{"compound": "Co4HfSn6", "space_group": "I-42m", "method": "r2SCAN", "E_above_hull [meV atom⁻¹]": 165, "cohesion energy [eV per atom]": 4.05, "electronic DOS g(EF) [per eV per atom]": 0.47, "γ_band [mJ/(mol K²)]": 12.1, "crystal density [g/cm³]": 9.30, "spin-orbit-corrected formation energy per atom [eV per atom]": 0.025}
{"compound": "Cu2La3Rh2Si4", "space_group": "Immm", "method": "r2SCAN", "E_above_hull [meV atom⁻¹]": 0.0, "cohesion energy [eV per atom]": 5.35, "electronic DOS g(EF) [per eV per atom]": 0.54, "γ_band [mJ/(mol K²)]": 14.0, "crystal density [g/cm³]": 6.70}
{"compound": "ScNi3", "space_group": "P63/mmc", "method": "r2SCAN", "E_above_hull [meV atom⁻¹]": 51, "cohesion energy [eV per atom]": 4.85, "electronic DOS g(EF) [per eV per atom]": 0.80, "γ_band [mJ/(mol K²)]": 7.52, "crystal density [g/cm³]": 7.31}
{"compound": "Ba2Ge4Pt5", "space_group": "Cmce", "method": "r2SCAN", "E_above_hull [meV atom⁻¹]": 24, "cohesion energy [eV per atom]": 5.15, "electronic DOS g(EF) [per eV per atom]": 0.38, "γ_band [mJ/(mol K²)]": 9.8, "crystal density [g/cm³]": 10.94, "spin-orbit-corrected formation energy per atom [eV per atom]": -0.752}
{"compound": "La2O7Rh2", "space_group": "Fd-3m", "method": "r2SCAN", "E_above_hull [meV atom⁻¹]": 25, "cohesion energy [eV per atom]": 5.73, "electronic DOS g(EF) [per eV per atom]": 0.25, "γ_band [mJ/(mol K²)]": 6.6, "crystal density [g/cm³]": 6.91}
{"compound": "Co4P2Sc", "space_group": "P4_2/mnm", "method": "r2SCAN", "E_above_hull [meV atom⁻¹]": 49, "cohesion energy [eV per atom]": 4.95, "electronic DOS g(EF) [per eV per atom]": 0.43, "γ_band [mJ/(mol K²)]": 7.14, "crystal density [g/cm³]": 6.84}
{"compound": "Cu3ScSi2", "space_group": "Immm", "method": "r2SCAN", "E_above_hull [meV atom⁻¹]": 78, "cohesion energy [eV per atom]": 4.54, "electronic DOS g(EF) [per eV per atom]": 0.28, "γ_band [mJ/(mol K²)]": 3.90, "crystal density [g/cm³]": 5.74}
{"compound": "GaMg4Sn2", "space_group": "P1", "method": "r2SCAN", "E_above_hull [meV atom⁻¹]": 160, "cohesion energy [eV per atom]": 2.38, "electronic DOS g(EF) [per eV per atom]": 0.30, "γ_band [mJ/(mol K²)]": 4.90, "crystal density [g/cm³]": 4.15, "spin-orbit-corrected formation energy per atom [eV per atom]": -0.069}
{"compound": "Nb4Ta3W", "space_group": "P4/mmm", "method": "r2SCAN", "E_above_hull [meV atom⁻¹]": 32, "cohesion energy [eV per atom]": 7.20, "electronic DOS g(EF) [per eV per atom]": 1.16, "γ_band [mJ/(mol K²)]": 21.92, "crystal density [g/cm³]": 12.89, "spin-orbit-corrected formation energy per atom [eV per atom]": 0.002}
{"compound": "C24H30N8NiO12", "space_group": "P-1", "method": "r²SCAN+rVV10", "E_above_hull [meV atom⁻¹]": 350, "cohesion energy [eV per atom]": 4.68, "electronic DOS g(EF) [per eV per atom]": 0.12, "γ_band [mJ/(mol K²)]": 21.0, "crystal density [g/cm³]": 1.70}
{"compound": "IrMgSr2", "space_group": "R3m", "method": "r²SCAN+rVV10", "E_above_hull [meV atom⁻¹]": 73, "cohesion energy [eV per atom]": 3.49, "electronic DOS g(EF) [per eV per atom]": 0.65, "γ_band [mJ/(mol K²)]": 6.16, "crystal density [g/cm³]": 4.75, "spin-orbit-corrected formation energy per atom [eV per atom]": -0.136}
{"compound": "SiTaW", "space_group": "Pnma", "method": "r2SCAN", "E_above_hull [meV atom⁻¹]": 62, "cohesion energy [eV per atom]": 7.25, "electronic DOS g(EF) [per eV per atom]": 0.53, "γ_band [mJ/(mol K²)]": 3.78, "crystal density [g/cm³]": 14.13, "spin-orbit-corrected formation energy per atom [eV per atom]": -0.383}
{"compound": "I7Rb4Te", "space_group": "C2/m", "method": "r²SCAN+rVV10", "E_above_hull [meV atom⁻¹]": 104, "cohesion energy [eV per atom]": 2.44, "electronic DOS g(EF) [per eV per atom]": 0.20, "γ_band [mJ/(mol K²)]": 5.5, "crystal density [g/cm³]": 3.91, "spin-orbit-corrected formation energy per atom [eV per atom]": -1.097}
{"compound": "CaNi", "space_group": "Cmcm", "method": "r2SCAN", "E_above_hull [meV atom⁻¹]": 47, "cohesion energy [eV per atom]": 3.44, "electronic DOS g(EF) [per eV per atom]": 0.50, "γ_band [mJ/(mol K²)]": 2.36, "crystal density [g/cm³]": 3.75}
{"compound": "ScCuAgGa", "space_group": "F-43m", "method": "r2SCAN", "E_above_hull [meV atom⁻¹]": 116, "cohesion energy [eV per atom]": 3.71, "electronic DOS g(EF) [per eV per atom]": 0.34, "γ_band [mJ/(mol K²)]": 3.16, "crystal density [g/cm³]": 7.40}
{"compound": "NbRu5V6", "space_group": "Cmmm", "method": "r2SCAN", "E_above_hull [meV atom⁻¹]": 52, "cohesion energy [eV per atom]": 5.80, "electronic DOS g(EF) [per eV per atom]": 0.95, "γ_band [mJ/(mol K²)]": 26.9, "crystal density [g/cm³]": 9.16}
{"compound": "Hf4SiN3", "space_group": "P63/mmc", "method": "r2SCAN", "E_above_hull [meV atom⁻¹]": 126, "cohesion energy [eV per atom]": 7.09, "electronic DOS g(EF) [per eV per atom]": 0.35, "γ_band [mJ/(mol K²)]": 6.64, "crystal density [g/cm³]": 12.35, "spin-orbit-corrected formation energy per atom [eV per atom]": -1.524}
{"compound": "Be2CdZr2", "space_group": "Cmmm", "method": "r2SCAN", "E_above_hull [meV atom⁻¹]": 12, "cohesion energy [eV per atom]": 4.21, "electronic DOS g(EF) [per eV per atom]": 0.49, "γ_band [mJ/(mol K²)]": 5.80, "crystal density [g/cm³]": 6.19}
{"compound": "AlFe2Pd5", "space_group": "Pbam", "method": "r2SCAN", "E_above_hull [meV atom⁻¹]": 18, "cohesion energy [eV per atom]": 4.56, "electronic DOS g(EF) [per eV per atom]": 0.46, "γ_band [mJ/(mol K²)]": 8.72, "crystal density [g/cm³]": 9.80}
{"compound": "quadruple perovskite CaCu3Fe4O12", "space_group": "Im-3", "method": "r²SCAN+U", "E_above_hull [meV atom⁻¹]": 44, "electronic DOS g(EF) [per eV per atom]": 0.20, "γ_band [mJ/(mol K²)]": 9.6, "crystal density [g/cm³]": 5.42}
{"compound": "MgHf2Ti3N6", "space_group": "C2/m", "method": "r2SCAN", "E_above_hull [meV atom⁻¹]": 41, "cohesion energy [eV per atom]": 6.59, "electronic DOS g(EF) [per eV per atom]": 0.27, "γ_band [mJ/(mol K²)]": 7.7, "crystal density [g/cm³]": 8.16, "spin-orbit-corrected formation energy per atom [eV per atom]": -1.817}
{"compound": "CuNi8", "space_group": "I4/mmm", "method": "r2SCAN", "E_above_hull [meV atom⁻¹]": 30, "cohesion energy [eV per atom]": 4.54, "electronic DOS g(EF) [per eV per atom]": 1.31, "γ_band [mJ/(mol K²)]": 27.90, "crystal density [g/cm³]": 9.28}
{"compound": "Ir5Ru3", "space_group": "Pmm2", "method": "r2SCAN", "E_above_hull [meV atom⁻¹]": 47, "cohesion energy [eV per atom]": 6.81, "electronic DOS g(EF) [per eV per atom]": 0.93, "γ_band [mJ/(mol K²)]": 17.44, "crystal density [g/cm³]": 18.8, "spin-orbit-corrected formation energy per atom [eV per atom]": -0.003}
{"compound": "AgNi2Y2", "space_group": "P4/mbm", "method": "r2SCAN", "E_above_hull [meV atom⁻¹]": 22, "cohesion energy [eV per atom]": 4.43, "electronic DOS g(EF) [per eV per atom]": 0.69, "γ_band [mJ/(mol K²)]": 8.15, "crystal density [g/cm³]": 6.96}
{"compound": "AlSi4Y4", "space_group": "C2/m", "method": "r2SCAN", "E_above_hull [meV atom⁻¹]": 6, "cohesion energy [eV per atom]": 5.13, "electronic DOS g(EF) [per eV per atom]": 0.45, "γ_band [mJ/(mol K²)]": 9.45, "crystal density [g/cm³]": 4.35}
{"compound": "Nb4Au", "space_group": "Fmmm", "method": "r2SCAN", "E_above_hull [meV atom⁻¹]": 35, "cohesion energy [eV per atom]": 5.91, "electronic DOS g(EF) [per eV per atom]": 0.89, "γ_band [mJ/(mol K²)]": 10.45, "crystal density [g/cm³]": 10.62, "spin-orbit-corrected formation energy per atom [eV per atom]": -0.093}
{"compound": "RhPt2Cu", "space_group": "P4/mmm", "method": "r2SCAN", "E_above_hull [meV atom⁻¹]": 40, "cohesion energy [eV per atom]": 5.25, "electronic DOS g(EF) [per eV per atom]": 0.79, "γ_band [mJ/(mol K²)]": 7.44, "crystal density [g/cm³]": 16.46, "spin-orbit-corrected formation energy per atom [eV per atom]": -0.077}
{"compound": "TiVW6", "space_group": "P4/mmm", "method": "r2SCAN", "E_above_hull [meV atom⁻¹]": 19, "cohesion energy [eV per atom]": 7.22, "electronic DOS g(EF) [per eV per atom]": 0.51, "γ_band [mJ/(mol K²)]": 9.60, "crystal density [g/cm³]": 16.11, "spin-orbit-corrected formation energy per atom [eV per atom]": -0.058}
{"compound": "Sr2FeTiO6", "space_group": "Fm-3m", "method": "r²SCAN+U", "E_above_hull [meV atom⁻¹]": 36, "electronic DOS g(EF) [per eV per atom]": 0.13, "γ_band [mJ/(mol K²)]": 3.0, "crystal density [g/cm³]": 5.31}
{"compound": "AgCl6CuTl2", "space_group": "I4/mmm", "method": "r²SCAN+U+rVV10", "E_above_hull [meV atom⁻¹]": 28, "electronic DOS g(EF) [per eV per atom]": 0.16, "γ_band [mJ/(mol K²)]": 3.7, "crystal density [g/cm³]": 5.50, "spin-orbit-corrected formation energy per atom [eV per atom]": -0.826}
{"compound": "gadolinium metal (Gd)", "space_group": "Cmme", "experiment": "Gd (P63/mmc): cohesive energy = 95.75 kcal/mol (heat of sublimation at 298 K); Gd (hcp, P63/mmc): density = 7.9 g/cm³; Gd (α, P63/mmc): Sommerfeld coefficient = 4.48 mJ/(mol K²)", "method": "r2SCAN", "E_above_hull [meV atom⁻¹]": 96, "cohesion energy [eV per atom]": 3.93, "electronic DOS g(EF) [per eV per atom]": 0.69, "γ_band [mJ/(mol K²)]": 1.64, "crystal density [g/cm³]": 7.67}
{"compound": "Ru2InP", "space_group": "Pmmn", "method": "r2SCAN", "E_above_hull [meV atom⁻¹]": 0.0, "cohesion energy [eV per atom]": 5.04, "electronic DOS g(EF) [per eV per atom]": 0.47, "γ_band [mJ/(mol K²)]": 4.44, "crystal density [g/cm³]": 9.07}